Simulation summary

## O4Pd2Pr (I4_1/a, no. 88)
r2SCAN results
praseodymium 5d density of states at the Fermi energy per eV per praseodymium atom: 0.055
palladium 4d density of states at the Fermi energy per eV per palladium atom: 1.03
oxygen 2p density of states at the Fermi energy per eV per oxygen atom: 0.38